Computed values

formula  symmetry  case  method  interstitial oxygen binding energy [eV]  change in cell volume induced by one extra oxygen atom [Å³]  change in the cell's net magnetic moment due to a single oxygen interstitial [Bohr magnetons]
Mg2Ga2O5 (magnesium gallium oxide)  Pbcm, #57  oxygen interstitial (O_i)  r2SCAN meta-GGA  -0.08  16.9  0.00